Q: What does DFT (r2SCAN) give for ZnCdAs2O7 (space group Cc)?
A: The V/N is 13 Å3/atom.

Task: estimate the optB88-vdW result for a neutral Rh-on-Ni antisite in Rh2NiGa3 (space group P4/mmm) (24-atom cell).
Answer: average DOS within approximately ±0.4 eV of the Fermi level 0.452 states/eV per atom

Q: What does r2SCAN+rVV10 shifted to the HSE06 gap give for PbSeHBr (space group C2/m, No. 12)?
A: The n (λ = 589 nm, E at 18° to a) is 2.50, the n(589 nm) at 44° from c is 2.67 and the refractive index at 589 nm for light polarized along b is 2.72.

Task: estimate the PET-OMAD-S (machine-learned potential) result for Zn₈Mg (space group I4/mmm, No. 139).
Answer: formation enthalpy 0.0 eV atom⁻¹

Q: What does dielectric-dependent PBE0 give for the La₀.₇Si₀.₃O₁.₄₁N₀.₁₆–GaN interface (remark: a learned potential made the glass)?
A: The calculated gate dielectric bandgap is 5.332 eV.

Task: estimate the vdW-DF2 result for alpha-chromium (remark: in its own antiferromagnetic order).
Answer: magnetic moment 0.0 μ_B/atom

Task: estimate the DFT (r2SCAN) result for In₅Pd₄Ce₂ (space group P2₁/m, No. 11).
Answer: cerium 5d density of states at the Fermi energy per eV per cerium atom 0.76, cerium 4f density of states at the Fermi energy per eV per cerium atom 0.36, palladium 4d density of states at the Fermi energy per eV per palladium atom 0.17, indium 5s density of states at the Fermi energy per eV per indium atom 0.061 and indium 5p density of states at the Fermi energy per eV per indium atom 0.35

Task: estimate the HSE06 + spin-orbit coupling result for electrons in the conduction band of CrMnK₃O₈ (space group R3m, No. 160) (remark: The electrons are so heavy that they may hop rather than move in bands, which the calculation assumes).
Answer: largest ratio of power factor to scattering time at room temperature 4.5 ×10¹⁰ W/(m K² s), largest ratio of power factor to scattering time at 600 K 4.0 ×10¹⁰ W/(m K² s) and largest ratio of power factor to scattering time at 900 K 3.3 ×10¹⁰ W/(m K² s)